Calculated properties

crystal & symmetry & method & result \\
\hline
CuZnAl4 & I4_1/amd & SevenNet-0 (machine-learned potential) & unit cell volume (Z = 4) 410.2 Å³ \\
SrCaSb & I4/mmm & vdW-DF-C09 & unit cell volume 399.1 Å³; number of atoms in the cell 12 \\
Sc5Bi4Se & Immm & r²SCAN & volume of the conventional unit cell 517.1 Å³; number of atoms in the cell 20; volume per atom 25.86 Å³ \\
MgCd3ZnTe5 & R3m & SOGGA & conventional cell volume (hexagonal axes) 972.0 Å³; number of formula units Z 3 \\